We ran DFT (PBEsol) on strontium lithium aluminum silicide (Sr2Li3Al4Si) [#115] and found that its cell volume per atom is 21.2 Å3/atom.

When ordered Cd0.25Zn0.75O [#156] is calculated with r2SCAN meta-GGA, the m*_DOS (electrons) is 0.15 m₀, the effective density of states at the conduction band edge at 300 K is 1.5e+18 cm⁻³, the ΔE to next CB is 2.36 eV, the effective mass of a hole (m*_h) is 2.5 m₀, the hole DOS effective mass is 4.2 m₀ and the N_v at 300 K is 2.1e+20 cm⁻³.

When intermetallic SmMgIn [#189] is calculated with HSE06 hybrid DFT, the Seebeck coefficient S (undoped, DOS scattering, 300 K) is 8 μV/K, the Seebeck coefficient S (undoped, DOS scattering, 600 K) is 11 μV/K and the Seebeck coefficient S (undoped, DOS scattering, 900 K) is 11 μV/K.

We ran DFT (PBEsol) on Cs2Al2As2S [#12] and found that its static dielectric constant ε_0 is 11.1.

When zinc oxide (ZnO2) [#205] (+0.5% isotropic strain within the (110) plane) is calculated with r2SCAN+D4, the cell volume per atom is 9.6 Å3/atom.

When barium vanadium fluoride (BaVF5) [#19] is calculated with r2SCAN+U, the effective mass of electrons is 37.00 m₀.

We ran r2SCAN+rVV10 with HSE06 band edges on the orthorhombic Sn2S3(101)/tetragonal Bi2O2Se(103) interface and found that its E_v(film) - E_v(substrate) is 0.67 eV.

When the (01-12) facet of barium manganese platinum oxide (Ba3Mn2PtO9) [#166] (a half layer of O termination above Ba, from the bulk band edges) is calculated with r2SCAN+U, the E_vac − E_VBM is 4.66 eV.

When intermetallic RhPt2Zn6 [#12] is calculated with r2SCAN meta-GGA, the partial DOS of Rh 4d states at E_F per eV and Rh atom is 0.39, the partial DOS of Pt 5d states at E_F per eV and Pt atom is 0.16 and the partial DOS of Zn 3d states at E_F per eV and Zn atom is 0.007.

We ran r2SCAN meta-GGA on intermetallic SrMgPt [#189] and found that its G is 26.8 GPa, its Young's modulus is 69.6 GPa, its Poisson coefficient is 0.30, its density is 7.09 g cm⁻³, its inverse volume compressibility is 57.4 GPa and its A_U is 0.61.

When a-ZnO–SnO2–MgO (40 mol% ZnO, 39 mol% SnO2, 21 mol% MgO) is calculated with r2SCAN+rVV10 (remark: a learned potential made the glass; this method failed its lab check; its conductivities tend to be low), the AF thermal conductivity at 100 K is 0.437 W/(m K), the AF thermal conductivity at 150 K is 0.592 W/(m K), the AF thermal conductivity at 200 K is 0.700 W/(m K), the AF thermal conductivity at 250 K is 0.775 W/(m K), the AF thermal conductivity at 400 K is 0.890 W/(m K) and the AF thermal conductivity at 500 K is 0.924 W/(m K).

We ran r2SCAN+U on magnesium manganese oxide (Mg2Mn3O8) [#12] and found that its V_zz(Mg) is 1.14 ×10²¹ V/m², its quadrupole asymmetry parameter for magnesium is 0.86, its Mg NQCC (absolute value) is 5.49 MHz and its highest Mg NQR frequency is 1.49 MHz.